{"compound": "Ta4Rh4Ga2BiSb", "space_group": "I-4", "method": "GGA-PBEsol", "unit cell volume [Å³]": 444.3, "number of atoms in the cell": 24, "volume per atom [Å³]": 18.51}